monoclinic Ta$_{2}$NiAs (space group P2$_{1}$/m, No. 11)
functional: DFT-r2SCAN
energy above hull (E$_{hull}$): 29 meV/atom
cohesive energy per atom: 6.32 eV/atom
density of states at the Fermi level: 0.47 per eV per atom
Sommerfeld parameter γ from the bare DOS at E$_{F}$: 4.40 mJ/(mol K²)
density: 13.57 g/cc
DFT+SOC formation energy: -0.459 eV/atom